Formula & Space group & Case & Method & Remark & Result & expt. \\
\hline
Zn₃BeSe₄ & P3m1, No. 156 & - & DFT (PBEsol) & - & minimum optical phonon frequency ω_min at the Γ point (imaginary modes negative) 44.88 cm⁻¹; mean κ_lat (T = 300 K) 14.66 W/mK; lattice thermal conductivity κ_⊥ (normal to c) at room temperature 15.89 W/mK; lattice thermal conductivity in the c direction at room temperature 12.21 W/mK; directionally averaged lattice thermal conductivity at room temperature without isotope scattering 15.40 W/mK & - \\
HfBeSi & P63/mmc & - & r2SCAN meta-GGA & - & square root of the c-axis mean-square displacement (MSD) of Hf at 298 K 0.051 angstrom; rms thermal displacement of Hf atoms normal to the c axis at 298 K 0.058 angstrom; square root of the c-axis mean-square displacement (MSD) of Be at 298 K 0.088 angstrom; rms thermal displacement of Be atoms normal to the c axis at 298 K 0.067 angstrom; square root of the c-axis mean-square displacement (MSD) of Si at 298 K 0.067 angstrom; rms thermal displacement of Si atoms normal to the c axis at 298 K 0.057 angstrom & - \\
Mn₂MgF₆ & P4₂/mnm, No. 136 & - & r²SCAN+U & - & T_N 16 K; mean-field ordering temperature 30 K; T_CW -27 K; bandwidth of the spin-wave dispersion 3.5 meV; spin-wave velocity v_sw (maximum) 0.99 km/s; smallest spin wave velocity 0.33 km/s & - \\
CoNd₂Ge₂ & C2/m, No. 12 & - & r2SCAN meta-GGA & - & degree of cancellation of the positive thermal expansivity contribution by negative-γ phonon modes at room temperature (r2SCAN meta-GGA) 0.00 %; r2SCAN full-QHA average linear CTE at room temperature 11.2 10⁻⁶/K; product of the modulus of elasticity E and the squared mean coefficient of linear thermal expansion at room temperature from r²SCAN 13.1 J/(m³ K²) & - \\
LaPb₆O₇Cl & C2/m, No. 12 & - & r²SCAN and r²SCAN+rVV10 & - & ε_inf 5.36; ε_0 − ε_∞ 13.3; real part of the refractive index 2.31; optical anisotropy Δn 0.088; normal-incidence reflectance below the band gap 0.157; high-frequency polarizability α_∞ 43.4 Å³ per formula unit & - \\
MnO₅Se & C2/c, No. 15 & for T = 600 K & r²SCAN+U & - & a-axis lattice thermal conductivity 3.1 W/mK; κ_ph ∥ b 3.4 W/mK; κ_L,c 5.2 W/mK & - \\
NiCl₂·6H₂O & C2/m, No. 12 & - & r²SCAN+U+rVV10 & - & average atomic basin volume of nickel from Bader analysis 9.2 Å3; average atomic basin volume of oxygen from Bader analysis 16.7 Å3; average atomic basin volume of hydrogen from Bader analysis 1.9 Å3; average atomic basin volume of chlorine from Bader analysis 29.3 Å3 & - \\
PdRuZr₄ & P4/mmm, No. 123 & - & r2SCAN meta-GGA & - & B_0 136 GPa & - \\
Sr2PdAg & P21/m & - & r2SCAN meta-GGA & metallic, and in good metals electrons carry most of the heat & B/G ratio 2.04; longitudinal speed of sound 3.29 km/s; transverse acoustic velocity 1.79 km/s; mean acoustic wave velocity 2.00 km/s; Debye temperature θ_D 193 K; minimal lattice thermal conductivity (k_min) 0.40 W/mK & - \\
ZnCuBa & P6̄m2, No. 187 & - & r2SCAN meta-GGA & - & bare conduction-electron plasma energy E_p 4.84 eV; minimum unscreened plasma energy over polarizations 4.07 eV; lowest plasmon energy 7.36 eV; negative of the ratio of the real to the imaginary part of the permittivity at 633 nm 1.1; α_s (opaque sample) 33 %; daylight transmittance of a 10 nm film 42 % & - \\
BiTl₃Po & P2₁/m, No. 11 & - & r²SCAN+rVV10 & - & mean Bader charge on thallium atoms 0.24 e; mean Bader charge on bismuth atoms -0.16 e; mean Bader charge on polonium atoms -0.57 e & - \\
La3Cu9Zn2 & Immm & - & r2SCAN meta-GGA & - & volume-normalised absorption cross-section of a small spherical particle in water over 400–700 nm 21 μm²/μm³; volume-normalised absorption cross-section of a small spherical particle in water over 700–1350 nm 4.6 μm²/μm³ & - \\
CdI2-type VCl₂ & - & - & MS2 & - & cell parameter a 3.565 angstrom; c lattice constant 6.326 angstrom & a = 3.6, c = 5.83 Å (CdI2 type, X-ray powder diffraction) \\
Zn₂P₂Se₆ & C2/m, No. 12 & - & r²SCAN+rVV10 & - & B_0 32 GPa & - \\
AlCoF₅ & C2/m, No. 12 & - & HSE06 hybrid DFT & - & largest magnitude of the magnetisation integrated over one Co-centred atomic sphere 2.62 μ_B & - \\
V₂Ti₂SrO₉ & P1, No. 1 & - & r2SCAN meta-GGA & - & net spin moment 0.14 μB/atom & - \\
Ge3P4 & P-43m & - & r2SCAN meta-GGA & signs depend on the cell's orientation & piezoelectric constant e14 0.27 C m⁻² & - \\
Nb2PtBe2 & P4/mbm & - & r2SCAN meta-GGA & - & shortest Be–Be bond length 2.18 angstrom; NN Pt–Be separation 2.37 angstrom; NN Nb–Be separation 2.52 angstrom & - \\
Nb₈Ta₄Cu₁₃O₃₆ & C2/m, No. 12 & - & r2SCAN meta-GGA & - & maximum local magnetic moment 0.07 μ_B; J_s 0.01 T; abs((N_↑ − N_↓)/(N_↑ + N_↓)) at E_F 81 %; energy by which FM order is favored over the best competing order 8.2 meV per magnetic atom & - \\
Na2HgZnBr6 & R32 & - & r²SCAN+rVV10 & - & ΔE_hull 53 meV per atom; E_coh per atom 2.49 eV atom⁻¹; mass density 4.42 g/cm^3; ΔH_f (incl. SOC) -1.132 eV atom⁻¹ & - \\
2H-MoS₂ & - & sulfur vacancy & r²SCAN+rVV10 with HSE06 band edges & The perfect crystal gains by a distortion that a defect or a carrier set off in another calculation, so it is probably unstable at 0 K, and these numbers are for the undistorted form & (1-/0) thermodynamic transition level above the valence band edge 0.96 eV; (1-/0) thermodynamic transition level below the conduction band edge 0.48 eV & - \\
IrTaSi & Pnma, No. 62 & - & r2SCAN meta-GGA & - & volume-normalised absorption cross-section of a small spherical particle in water over 400–700 nm 10 μm²/μm³; volume-normalised absorption cross-section of a small spherical particle in water over 700–1350 nm 2.9 μm²/μm³ & - \\
HfCu₂Te₃ & C2/m, No. 12 & holes & HSE06 + spin-orbit coupling & - & S (600 K, doping 1e+18 cm⁻³) 268 uV/K; S (600 K, doping 1e+19 cm⁻³) 267 uV/K; S (600 K, doping 1e+20 cm⁻³) 112 uV/K; S (600 K, doping 1e+21 cm⁻³) 52 uV/K & - \\
Pt₄Ba₃As₄ & Immm, No. 71 & - & r2SCAN meta-GGA & - & average atomic basin volume of barium from Bader analysis 25.2 Å3; average atomic basin volume of platinum from Bader analysis 25.2 Å3; average atomic basin volume of arsenic from Bader analysis 21.7 Å3 & - \\
Rb₂SiS₃ & C2/m, No. 12 & electrons & HSE06 + spin-orbit coupling & - & S (600 K, doping 1e+18 cm⁻³) -594 uV/K; S (600 K, doping 1e+19 cm⁻³) -397 uV/K; S (600 K, doping 1e+20 cm⁻³) -207 uV/K; S (600 K, doping 1e+21 cm⁻³) -59 uV/K & - \\
Zn₅La₂Si₃ & P4mm, No. 99 & - & r2SCAN meta-GGA & - & bare conduction-electron plasma energy E_p 2.94 eV; minimum unscreened plasma energy over polarizations 2.49 eV; lowest plasmon energy 14.12 eV; α_s (opaque sample) 42 %; daylight transmittance of a 10 nm film 18 %; hyperbolic window width 0.00 eV & - \\
BiAlCd₂O₆ & R3, No. 146 & - & r2SCAN meta-GGA & - & E_form -1.63 eV atom⁻¹ & - \\
WYO₄ & Cmmm, No. 65 & - & r²SCAN+U & - & T_CW 78 K & - \\
TaLaPb₂O₆ & R3̄, No. 148 & - & DFT (PBEsol) & - & G_H 41.08 GPa; Hill-averaged Young's modulus 109.1 GPa; c11 174.9 GPa; c12 102.2 GPa; c13 68.08 GPa & - \\
Ta5NbRu6 & Immm & - & r2SCAN meta-GGA & - & average atomic basin volume of tantalum from Bader analysis 13.3 Å3; average atomic basin volume of niobium from Bader analysis 14.1 Å3; average atomic basin volume of ruthenium from Bader analysis 18.0 Å3 & - \\
SnGa₄Ca₂Ge & Cmmm, No. 65 & - & r2SCAN meta-GGA & - & E_form -0.28 eV atom⁻¹ & - \\
La2CeP3 & P-3m1 & - & r²SCAN+rVV10 & - & J_s 0.058 T; Fermi-level spin polarization 81 % & - \\